Simulation summary

formula  symmetry  functional  result
rhombohedral Hf2GaGe3  R-3m, rhombohedral  DFT (r2SCAN)  conventional cell volume (hexagonal axes, 18 atoms) 320.4 Å³; volume per atom 17.80 Å³
cubic Rb3VSe4  I-43m, cubic  DFT (r2SCAN)  conventional cell volume 561.1 Å³; number of formula units Z 2; volume per atom 35.07 Å³
monoclinic AlIn5As6  Cm, monoclinic  DFT (PBEsol)  conventional cell volume 654.4 Å³; number of atoms in the cell 24; volume per atom 27.27 Å³
tetragonal Ta2V  I4/mmm, tetragonal  DFT-LDA  conventional cell volume (Z = 2) 94.07 Å³
monoclinic Fe2SBr2  C2/m, monoclinic  DFT (r2SCAN)  conventional cell volume (Z = 6) 641.4 Å³
NiRh2Ge3  P-3m1  PET-OMat-S (machine-learned potential)  conventional cell volume 85.53 Å³; number of formula units Z 1
orthorhombic Fr4AuBr3  Cmmm, orthorhombic  DFT (r2SCAN)  conventional cell volume 824.2 Å³; number of formula units Z 2
rock-salt LaN  Fm-3m  r2SCAN+D3(BJ)  conventional cell volume (Z = 4) 147.3 Å³
monoclinic Mg2NbPt3Bi3  Cc, monoclinic  DFT (r2SCAN)  conventional cell volume 800.6 Å³; number of formula units Z 4; volume per atom 22.24 Å³
rhombohedral TiMo2B6  R-3m, rhombohedral  DFT (PBEsol)  conventional cell volume (hexagonal axes, 27 atoms) 230.3 Å³; volume per atom 8.531 Å³
tetragonal GeBi2Se2Te2  I-4m2, tetragonal  PET-OMAD-S (machine-learned potential)  conventional cell volume (Z = 2) 403.7 Å³
high-temperature hexagonal barium monoaluminate  -  DFT (PBE)  conventional cell volume 214.2 Å³; number of formula units Z 2
hexagonal BeCu2SiC2  P-6m2, hexagonal  rev-vdW-DF2  conventional cell volume (Z = 1) 63.58 Å³
monoclinic SnSi7  Cm, monoclinic  GFN1-xTB (tight binding)  conventional cell volume 367.1 Å³; number of formula units Z 2
tetragonal MoAu2Cu  P4/mmm, tetragonal  hybrid DFT (HSE06)  conventional cell volume (Z = 1) 61.40 Å³; volume per atom 15.35 Å³
Zn2SiO4  I-42d  DFT (PBE)  conventional cell volume (28 atoms) 326.4 Å³